Simulation summary

## PdInO2 in #166
r2SCAN results
unit-cell volume (hexagonal axes, 12 atoms): 167.9 Å³

## Sb2O5 in #15
PBEsol results
unit cell volume (28 atoms): 327.3 Å³

## SrGeH6 in #166
revM06 results
unit cell volume (hexagonal axes, Z = 3): 254.9 Å³

## AlN
PET-OMat-S (machine-learned potential) results
volume of the conventional unit cell (4 atoms): 42.53 Å³

## ZrSiO4 in #3
PBE results
volume of the conventional unit cell: 337.2 Å³
number of formula units Z: 3

## SrLaON in #109
r²SCAN+rVV10 results
unit cell volume: 286.7 Å³
number of atoms in the cell: 16
volume per atom: 17.92 Å³

## Co3NiGeSi3 in #146
GFN1-xTB (tight binding) results
cell volume (hexagonal axes, Z = 3): 281.6 Å³

## ZrTi2Sn2Se10 in #12
rVV10 results
unit cell volume: 759.5 Å³
number of formula units Z: 2